Compound & Space group & Case & Method & Remark & Result \\
\hline
Fr$_{2}$CrS$_{2}$ & Ibam & - & r2SCAN+rVV10 & - & mean Bader charge on francium atoms 0.77 e; mean Bader charge on chromium atoms 1.12 e; mean Bader charge on sulfur atoms -1.33 e \\
Rb$_{5}$AsS$_{4}$F$_{2}$ & Amm2 & - & r2SCAN+rVV10 & - & E_above_hull 79 meV per atom; atomization energy per atom 3.38 eV/atom; volumetric mass density 3.00 g/cm^3 \\
LiCuCO$_{3}$ & P2$_{1}$/c & O-site F, site 4e at 0.15 0.24 0.45 & HSE06 & further charges may be stable & trap level E$_{t}$ − E$_{v}$ (+/-) 1.20 eV; trap depth E$_{c}$ − E$_{t}$ (+/-) 2.36 eV \\
LN-type zinc metastannate & - & +3% uniaxial strain along [1-100] & AK13 & - & mean clamped-ion dielectric constant 4.095; n$_{avg}$ (long-wavelength limit, mean over directions) 2.024 \\
NbTi2C3 & P-3m1 & neutral H interstitial, 24-atom cell & r²SCAN & - & maximum host-atom displacement 0.101 angstrom \\
rock salt ytterbium monoselenide & Fm$\bar{3}$m & - & r2SCAN+rVV10 & - & ytterbium 5d density of states at the Fermi energy per eV per ytterbium atom 0.036; ytterbium 4f density of states at the Fermi energy per eV per ytterbium atom 0.88; selenium 4p density of states at the Fermi energy per eV per selenium atom 0.030 \\
Ti12Sb3Te & Pmmm & - & r²SCAN & - & logarithmic derivative of the magnetic moment with respect to volume 1.76 \\
AuNpI$_{6}$ & C2/m & - & r2SCAN+rVV10 & - & magnetic moment per atom 0.26 Bohr magnetons per atom \\
Bi$_{x}$Eu$_{1-x}$VO$_{4}$ (x = 0.75) & I4$_{1}$/amd & random substitutional alloy & HSE06 & - & calculated VBM–CBM gap 2.75 eV \\
Ta2Ni3Si & P63/mmc & - & r²SCAN & - & average spin moment per Ta atom including induced moments 0.65 μ_B; average spin moment per Ni atom including induced moments 0.52 μ_B \\
TiVMo$_{14}$ & Cmmm & - & r²SCAN & - & optical dielectric constant (real part, 633 nm) -2.1; imaginary part of the dielectric function at 633 nm 30 \\
Mn$_{3}$FePd$_{6}$ & Cm & - & r²SCAN & - & shear elastic modulus 63 GPa; Young's modulus (Y) 166 GPa \\